We ran DFT-r2SCAN on SrZnGa (C2/m, no. 12) and found that its energy above the convex hull is 7 meV per atom, its cohesive energy is 2.45 eV atom⁻¹, its density of states at the Fermi level is 0.48 per eV per atom, its unenhanced Sommerfeld coefficient γ is 3.39 mJ/(mol K²) and its volumetric mass density is 5.24 g/cc.

We ran DFT-r2SCAN on Ti5Bi2As2 (Cmce, no. 64) and found that its energy above the convex hull is 78 meV per atom, its cohesive energy is 4.36 eV atom⁻¹, its density of states at the Fermi level is 0.63 per eV per atom, its unenhanced Sommerfeld coefficient γ is 13.32 mJ/(mol K²), its volumetric mass density is 7.80 g/cc and its energy of formation including the spin-orbit interaction is -0.593 eV atom⁻¹.

We ran DFT-r2SCAN on Sr8InGa2 (Imm2, no. 44) and found that its energy above the convex hull is 20 meV per atom, its cohesive energy is 2.33 eV atom⁻¹, its density of states at the Fermi level is 0.34 per eV per atom, its unenhanced Sommerfeld coefficient γ is 8.9 mJ/(mol K²) and its volumetric mass density is 3.67 g/cc.

When Y6Ir5Au (Cmmm, no. 65) is calculated with DFT-r2SCAN, the energy above the convex hull is 13 meV per atom, the cohesive energy is 6.18 eV atom⁻¹, the density of states at the Fermi level is 0.44 per eV per atom, the unenhanced Sommerfeld coefficient γ is 12.4 mJ/(mol K²), the volumetric mass density is 11.45 g/cc and the energy of formation including the spin-orbit interaction is -0.848 eV atom⁻¹.

When Ti3Cu2Ga (P4/mmm, no. 123) is calculated with DFT-r2SCAN, the energy above the convex hull is 72 meV per atom, the cohesive energy is 4.34 eV atom⁻¹, the density of states at the Fermi level is 0.60 per eV per atom, the unenhanced Sommerfeld coefficient γ is 8.46 mJ/(mol K²) and the volumetric mass density is 6.41 g/cc.

When La2GaAl7 (P-4m2) is calculated with DFT-r2SCAN, the energy above the convex hull is 33 meV per atom, the cohesive energy is 3.98 eV atom⁻¹, the density of states at the Fermi level is 0.46 per eV per atom, the unenhanced Sommerfeld coefficient γ is 10.9 mJ/(mol K²) and the volumetric mass density is 4.21 g/cc.

We ran DFT-r2SCAN on Nb4FeRu5 (C2/m, no. 12) and found that its energy above the convex hull is 52 meV per atom, its cohesive energy is 6.41 eV atom⁻¹, its density of states at the Fermi level is 0.48 per eV per atom, its unenhanced Sommerfeld coefficient γ is 11.3 mJ/(mol K²) and its volumetric mass density is 10.18 g/cc.

When Mn3FeP2 (Pmc21, no. 26) is calculated with DFT-r2SCAN, the energy above the convex hull is 24 meV per atom, the cohesive energy is 4.04 eV atom⁻¹, the density of states at the Fermi level is 0.40 per eV per atom, the unenhanced Sommerfeld coefficient γ is 5.58 mJ/(mol K²) and the volumetric mass density is 6.45 g/cc.

When C20H8NiS12 (P-1) is calculated with r2SCAN+rVV10, the energy above the convex hull is 231 meV per atom, the cohesive energy is 5.10 eV atom⁻¹, the density of states at the Fermi level is 0.08 per eV per atom, the unenhanced Sommerfeld coefficient γ is 7.4 mJ/(mol K²) and the volumetric mass density is 2.02 g/cc.

When Mg6RhIr (Pmm2, no. 25) is calculated with DFT-r2SCAN, the energy above the convex hull is 39 meV per atom, the cohesive energy is 3.16 eV atom⁻¹, the density of states at the Fermi level is 0.39 per eV per atom, the unenhanced Sommerfeld coefficient γ is 7.36 mJ/(mol K²), the volumetric mass density is 5.33 g/cc and the energy of formation including the spin-orbit interaction is -0.300 eV atom⁻¹.

When CeNdN2 (R-3m, no. 166) is calculated with DFT-r2SCAN, the energy above the convex hull is 0.0 meV per atom, the density of states at the Fermi level is 0.52 per eV per atom, the unenhanced Sommerfeld coefficient γ is 4.88 mJ/(mol K²), the volumetric mass density is 7.79 g/cc and the total magnetic moment without the Nd 4f contribution is 0.00 μB per formula unit.

We ran DFT-r2SCAN on Sc4Nb2Ge3C3 (C2/c, no. 15) and found that its energy above the convex hull is 33 meV per atom, its cohesive energy is 6.07 eV atom⁻¹, its density of states at the Fermi level is 0.37 per eV per atom, its unenhanced Sommerfeld coefficient γ is 10.6 mJ/(mol K²) and its volumetric mass density is 5.47 g/cc.

We ran DFT-r2SCAN on FeCoP (P-62m) and found that its energy above the convex hull is 15 meV per atom, its cohesive energy is 4.68 eV atom⁻¹, its density of states at the Fermi level is 0.46 per eV per atom, its unenhanced Sommerfeld coefficient γ is 3.27 mJ/(mol K²) and its volumetric mass density is 7.50 g/cc.

We ran DFT-r2SCAN on LaRhIrGe2 (I-4m2, no. 119) and found that its energy above the convex hull is 2 meV per atom, its cohesive energy is 5.77 eV atom⁻¹, its density of states at the Fermi level is 0.36 per eV per atom, its unenhanced Sommerfeld coefficient γ is 4.25 mJ/(mol K²), its volumetric mass density is 10.28 g/cc and its energy of formation including the spin-orbit interaction is -0.913 eV atom⁻¹.

We ran DFT-r2SCAN on Sc2ZrAu3 (P2/m) and found that its energy above the convex hull is 45 meV per atom, its cohesive energy is 4.73 eV atom⁻¹, its density of states at the Fermi level is 0.72 per eV per atom, its unenhanced Sommerfeld coefficient γ is 10.14 mJ/(mol K²), its volumetric mass density is 10.96 g/cc and its energy of formation including the spin-orbit interaction is -0.766 eV atom⁻¹.

We ran DFT-r2SCAN on Hf3ZrIn2C2 (P3m1) and found that its energy above the convex hull is 1 meV per atom, its cohesive energy is 6.42 eV atom⁻¹, its density of states at the Fermi level is 0.24 per eV per atom, its unenhanced Sommerfeld coefficient γ is 4.48 mJ/(mol K²), its volumetric mass density is 10.27 g/cc and its energy of formation including the spin-orbit interaction is -0.825 eV atom⁻¹.

We ran r2SCAN+rVV10 on NpTe (Pm-3m) and found that its energy above the convex hull is 27 meV per atom, its cohesive energy is 4.93 eV atom⁻¹, its density of states at the Fermi level is 0.35 per eV per atom, its unenhanced Sommerfeld coefficient γ is 1.64 mJ/(mol K²), its volumetric mass density is 10.81 g/cc and its energy of formation including the spin-orbit interaction is -1.115 eV atom⁻¹.

We ran DFT-r2SCAN on Fe4Sb3 (C2/m, no. 12) and found that its energy above the convex hull is 102 meV per atom, its cohesive energy is 3.65 eV atom⁻¹, its density of states at the Fermi level is 0.45 per eV per atom, its unenhanced Sommerfeld coefficient γ is 7.49 mJ/(mol K²), its volumetric mass density is 7.85 g/cc and its energy of formation including the spin-orbit interaction is 0.105 eV atom⁻¹.

We ran DFT-r2SCAN on MnCo4Ni8 (C2/m, no. 12) and found that its energy above the convex hull is 54 meV per atom, its cohesive energy is 4.59 eV atom⁻¹, its density of states at the Fermi level is 0.95 per eV per atom, its unenhanced Sommerfeld coefficient γ is 29.1 mJ/(mol K²) and its volumetric mass density is 8.99 g/cc.

When Nb6RhPt (Pm-3, no. 200) is calculated with DFT-r2SCAN, the energy above the convex hull is 0.0 meV per atom, the cohesive energy is 6.60 eV atom⁻¹, the density of states at the Fermi level is 0.87 per eV per atom, the unenhanced Sommerfeld coefficient γ is 16.48 mJ/(mol K²), the volumetric mass density is 10.34 g/cc and the energy of formation including the spin-orbit interaction is -0.395 eV atom⁻¹.

We ran DFT-r2SCAN on Rh2ZnIn (Fm-3m) and found that its energy above the convex hull is 0.0 meV per atom, its cohesive energy is 4.20 eV atom⁻¹, its density of states at the Fermi level is 0.32 per eV per atom, its unenhanced Sommerfeld coefficient γ is 3.00 mJ/(mol K²) and its volumetric mass density is 10.76 g/cc.

We ran r2SCAN+rVV10 on Sn3Bi3Sb (P-1, no. 2) and found that its energy above the convex hull is 67 meV per atom, its cohesive energy is 2.91 eV atom⁻¹, its density of states at the Fermi level is 0.48 per eV per atom, its unenhanced Sommerfeld coefficient γ is 7.98 mJ/(mol K²), its volumetric mass density is 8.57 g/cc and its energy of formation including the spin-orbit interaction is 0.073 eV atom⁻¹.

We ran DFT-r2SCAN on TaW8 (I4/mmm) and found that its energy above the convex hull is 0.0 meV per atom, its cohesive energy is 8.02 eV atom⁻¹, its density of states at the Fermi level is 0.35 per eV per atom, its unenhanced Sommerfeld coefficient γ is 7.47 mJ/(mol K²), its volumetric mass density is 18.91 g/cc and its energy of formation including the spin-orbit interaction is -0.052 eV atom⁻¹.

When Pd6GaAs (P4/mmm, no. 123) is calculated with DFT-r2SCAN, the energy above the convex hull is 103 meV per atom, the cohesive energy is 4.13 eV atom⁻¹, the density of states at the Fermi level is 0.36 per eV per atom, the unenhanced Sommerfeld coefficient γ is 6.80 mJ/(mol K²) and the volumetric mass density is 10.95 g/cc.

We ran DFT-r2SCAN on Ti2GaN (R-3m, no. 166) and found that its energy above the convex hull is 51 meV per atom, its cohesive energy is 5.52 eV atom⁻¹, its density of states at the Fermi level is 0.41 per eV per atom, its unenhanced Sommerfeld coefficient γ is 3.88 mJ/(mol K²) and its volumetric mass density is 5.77 g/cc. In experiments on Ti2GaN (hexagonal, P63/mmc), the density is 5.73 g/cm³ (calculated from lattice parameters).

When YAgGa2Al2 (P-3m1, no. 164) is calculated with DFT-r2SCAN, the energy above the convex hull is 81 meV per atom, the cohesive energy is 3.64 eV atom⁻¹, the density of states at the Fermi level is 0.17 per eV per atom, the unenhanced Sommerfeld coefficient γ is 2.34 mJ/(mol K²) and the volumetric mass density is 5.83 g/cc.

When YPdAl (P21/m) is calculated with DFT-r2SCAN, the energy above the convex hull is 21 meV per atom, the cohesive energy is 4.83 eV atom⁻¹, the density of states at the Fermi level is 0.51 per eV per atom, the unenhanced Sommerfeld coefficient γ is 3.57 mJ/(mol K²) and the volumetric mass density is 6.19 g/cc.

When Y6ScIn2 (C2/m, no. 12) is calculated with DFT-r2SCAN, the energy above the convex hull is 62 meV per atom, the cohesive energy is 4.00 eV atom⁻¹, the density of states at the Fermi level is 0.59 per eV per atom, the unenhanced Sommerfeld coefficient γ is 12.42 mJ/(mol K²) and the volumetric mass density is 5.07 g/cc.

When Fe2Rh6Pd (C2/m, no. 12) is calculated with DFT-r2SCAN, the energy above the convex hull is 67 meV per atom, the cohesive energy is 5.17 eV atom⁻¹, the density of states at the Fermi level is 1.05 per eV per atom, the unenhanced Sommerfeld coefficient γ is 22.23 mJ/(mol K²) and the volumetric mass density is 11.32 g/cc.

When Ta2Nb2Ru (I4/mmm, no. 139) is calculated with DFT-r2SCAN, the energy above the convex hull is 0.0 meV per atom, the cohesive energy is 7.27 eV atom⁻¹, the density of states at the Fermi level is 0.56 per eV per atom, the unenhanced Sommerfeld coefficient γ is 6.55 mJ/(mol K²), the volumetric mass density is 12.69 g/cc and the energy of formation including the spin-orbit interaction is -0.260 eV atom⁻¹.

We ran DFT-r2SCAN on TmPtAs (P63/mmc, no. 194) (remark: 4f levels left out) and found that its energy above the convex hull is 29 meV per atom, its density of states at the Fermi level is 0.20 per eV per atom, its unenhanced Sommerfeld coefficient γ is 1.44 mJ/(mol K²), its volumetric mass density is 12.5 g/cc and its energy of formation including the spin-orbit interaction is -1.332 eV atom⁻¹.

When AgSe4 (P21/c, no. 14) is calculated with r2SCAN+rVV10, the energy above the convex hull is 93 meV per atom, the cohesive energy is 2.76 eV atom⁻¹, the density of states at the Fermi level is 0.23 per eV per atom, the unenhanced Sommerfeld coefficient γ is 2.65 mJ/(mol K²) and the volumetric mass density is 5.69 g/cc.